{"formula": "Ru2NbTi", "sg": "No. 123", "xc": "DFT (r2SCAN)", "unit-cell volume (4 atoms) [Å³]": 60.16, "volume per atom [Å³]": 15.04}
{"formula": "Zn2MnAs2", "sg": "No. 115", "xc": "DFT (r2SCAN)", "unit-cell volume [Å³]": 101.6, "number of atoms in the cell": 5, "volume per atom [Å³]": 20.33}
{"formula": "Pt2PdCo3", "sg": "No. 156", "xc": "EAM (force field)", "unit-cell volume (6 atoms) [Å³]": 79.10, "volume per atom [Å³]": 13.18}
{"formula": "W2TaZrSi8", "sg": "No. 21", "xc": "PET-OMAD-S (machine-learned potential)", "unit-cell volume [Å³]": 341.0, "number of atoms in the cell": 24, "volume per atom [Å³]": 14.21}
{"formula": "AgPd4La", "sg": "No. 216", "xc": "hybrid DFT (HSE06)", "unit-cell volume [Å³]": 444.0, "number of formula units Z": 4}
{"formula": "Fe2Pd8Sb", "sg": "C2/m", "xc": "DFT (r2SCAN)", "unit-cell volume [Å³]": 331.8, "number of atoms in the cell": 22, "volume per atom [Å³]": 15.08}
{"formula": "K2N3Br", "sg": "P4/mbm", "xc": "PET-OMat-S (machine-learned potential)", "unit-cell volume [Å³]": 273.2, "number of atoms in the cell": 12}
{"formula": "CrSiF6", "sg": "P-1", "xc": "r²SCAN+rVV10", "unit-cell volume [Å³]": 90.00, "number of atoms in the cell": 8}
{"formula": "In8RhY2", "sg": "No. 123", "xc": "DFT (r2SCAN)", "unit-cell volume (11 atoms) [Å³]": 257.8, "volume per atom [Å³]": 23.44}
{"formula": "ordered In0.75Ga0.25P", "sg": "No. 8", "xc": "CHGNet 0.3.0 (machine-learned potential)", "unit-cell volume (16 atoms) [Å³]": 392.7}
{"formula": "TaNO2F6", "sg": "No. 12", "xc": "r²SCAN+D3(BJ)", "remark": "doubtful", "unit-cell volume (20 atoms) [Å³]": 265.7, "volume per atom [Å³]": 13.29}
{"formula": "AlAg2BS4", "sg": "No. 82", "xc": "DFT (r2SCAN)", "unit-cell volume (Z = 2) [Å³]": 297.9, "volume per atom [Å³]": 18.62}
{"formula": "B2 RuZr", "sg": "Pm-3m", "xc": "PET-OMat-S (machine-learned potential)", "unit-cell volume [Å³]": 34.99, "number of formula units Z": 1}
{"formula": "Cd3ZnRhSc", "sg": "No. 160", "xc": "mBEEF", "unit-cell volume (hexagonal axes, 18 atoms) [Å³]": 325.4, "volume per atom [Å³]": 18.08}
{"formula": "TaTlSe3", "sg": "No. 62", "xc": "hybrid DFT (HSE06)", "unit-cell volume [Å³]": 544.4, "number of atoms in the cell": 20, "volume per atom [Å³]": 27.22}
{"formula": "pyrite-type SiN2", "xc": "DFT (PBEsol)", "unit-cell volume [Å³]": 87.66, "number of atoms in the cell": 12}
{"formula": "AlGa4TlP6", "sg": "No. 156", "xc": "DFT (LDA)", "unit-cell volume [Å³]": 251.8, "number of formula units Z": 1}
{"formula": "fcc Ir", "sg": "No. 225", "xc": "DFT (PBEsol)", "unit-cell volume [Å³]": 56.32, "number of atoms in the cell": 4}
{"formula": "Ag3Pt", "sg": "No. 139", "xc": "hybrid DFT (HSE06)", "unit-cell volume [Å³]": 134.9, "number of atoms in the cell": 8, "volume per atom [Å³]": 16.86}
{"formula": "SiO2", "sg": "No. 12", "xc": "r²SCAN+rVV10", "unit-cell volume (72 atoms) [Å³]": 1352, "volume per atom [Å³]": 18.78}
{"formula": "Mg2Hg6S5Se3", "sg": "P3m1", "xc": "MACE-MPA-0+D3(BJ) (machine-learned potential)", "unit-cell volume (16 atoms) [Å³]": 422.6}
{"formula": "orthorhombic Nb2Bi2PbO9", "xc": "DFT (r2SCAN)", "unit-cell volume (56 atoms) [Å³]": 789.6}
{"formula": "MoI2", "sg": "No. 64", "xc": "PBE+D3", "unit-cell volume [Å³]": 2446, "number of atoms in the cell": 72}
{"formula": "AgPdY2", "sg": "No. 123", "xc": "OFR2", "unit-cell volume (4 atoms) [Å³]": 88.09, "volume per atom [Å³]": 22.02}